According to r2SCAN + spin-orbit coupling, n-type conduction in BaSr2As2O8 [No. 166] has a Seebeck coefficient at 600 K (doping 1e+18 per cm³) of -474 μV/K, a Seebeck coefficient at 600 K (doping 1e+19 per cm³) of -279 μV/K and a Seebeck coefficient at 600 K (doping 1e+20 per cm³) of -111 μV/K.

According to DFT-r2SCAN, a Mn interstitial defect (Mn(i)) in diamond cubic elemental silicon [No. 227] has a transition level above valence band (+2/+1) of 0.03 eV and a transition level above valence band (+1/0) of 0.47 eV. When Si (Fd-3m) is measured, the defect level above the valence band is 0.25 eV (for Mn, double donor +/++, interstitial) and the defect level above the valence band is 0.75 eV (for Mn, donor (0/+), interstitial).

At the WC level, CsNaMnH6 (cesium sodium manganese hydride) [No. 216] shows a lowest optical phonon at the zone centre (negative if imaginary) of -320.6 cm⁻¹.

According to r2SCAN+rVV10, RbTlCuBr6 (rubidium thallium copper bromide) [No. 1] has a sizes of spin moments (with spin-orbit coupling, Cu) of 0.49 μB.

At the DFT-r2SCAN level, the Ni-Pt-Zn compound NiPt3Zn4 [No. 139] shows an interband ε2 (0.5 eV) of 15, an interband ε2 (0.75 eV) of 16, an interband ε2 (1 eV) of 18, an interband ε2 (1.25 eV) of 18, an interband ε2 (1.5 eV) of 17 and an interband ε2 (2 eV) of 14.

According to PET-OMat-S (machine-learned potential), the Mg-La-Ni-In compound MgLa2NiIn [No. 123] (applied [110]–[001] shear of +3%) has an energy relative to the unstrained cell of 1.369 meV/atom and a shear stress of 0.507 GPa.

At the r2SCAN+rVV10 shifted to the HSE06 gap level, BaFrSbS4 [No. 11] shows a refractive index at long wavelengths of 2.09, an electronic permittivity of 4.36, a refractive index at 589 nm of 2.18, a birefringence at long wavelengths of 0.056, a birefringence at 589 nm of 0.070 and a Abbe number of 15.

According to r2SCAN+rVV10, Bi2SnS4 (bismuth tin sulfide) [No. 166] has a bulk over shear modulus of 1.68, a longitudinal sound speed of 3.36 km/s, a transverse sound speed of 1.94 km/s, a mean sound speed of 2.15 km/s, a Debye temperature of 217 K and a minimum lattice thermal conductivity of 0.46 W/(m K).